PET-OMAD-S (machine-learned potential) run on TiTaSi₄ (space group C2/m) finished: cell volume V = 342.0 Å³, number of atoms in the cell = 24, volume per atom = 14.25 Å³
r2SCAN meta-GGA run on BaCdSb₂ (space group P4₂/mmc) finished: cell volume V = 278.6 Å³, number of formula units Z = 2
HSE06+D3 run on CsW₆O₁₆F₅ (space group P1) finished: cell volume V = 417.2 Å³, number of formula units Z = 1
DFT-LDA run on HfW₃Mo₂N₆ (space group P-3m1) finished: cell volume V (12 atoms) = 119.7 Å³
PET-OMat-S (machine-learned potential) run on Co₂OTe (space group P3m1) (remark: doubtful: it relaxed to a cell whose proportions differ from the given one's by over 8%) finished: cell volume V (4 atoms) = 69.31 Å³, volume per atom = 17.33 Å³
DFT (PBE) run on cubic aluminum antimonide finished: cell volume V (Z = 4) = 242.0 Å³, volume per atom = 30.25 Å³
DFT-LDA run on Cd₃Zn₂O₅ (space group I4/mmm) finished: cell volume V (20 atoms) = 231.3 Å³
DFT (PBEsol) run on Mn₂AuCuN (space group P4/mmm) finished: cell volume V (5 atoms) = 59.56 Å³, volume per atom = 11.91 Å³
r2SCAN meta-GGA run on MgBe₃Te₄ (space group I-42m) finished: cell volume V = 403.2 Å³, number of atoms in the cell = 16
r2SCAN meta-GGA run on Na2Si2O5 (space group P21/c) finished: cell volume V = 466.2 Å³, number of formula units Z = 4, volume per atom = 12.95 Å³
DFT (PBEsol) run on BaRh2As (space group R-3m) finished: cell volume V (hexagonal axes) = 257.9 Å³, number of atoms in the cell = 12
r2SCAN meta-GGA run on hafnium disilicide (HfSi₂) (space group Fddd) finished: cell volume V (24 atoms) = 383.7 Å³